Calculated properties

| crystal | space group | theory | result |
|---|---|---|---|
| monoclinic CH8CuN2O5P2 | C2/c | r2SCAN+rVV10 | nearest-neighbour bond length d(N–H) 1.01 Å; nearest-neighbour bond length d(C–O) 1.26 Å; nearest-neighbour bond length d(H–P) 1.40 Å; nearest-neighbour bond length d(P–O) 1.52 Å; nearest-neighbour bond length d(Cu–O) 1.96 Å |
| monoclinic Ru2Ir3 | P2_1/m | r²SCAN | nearest-neighbour bond length d(Ru–Ir) 2.67 Å; closest Ru–Ru contact distance 2.67 Å; closest Ir–Ir contact distance 2.68 Å |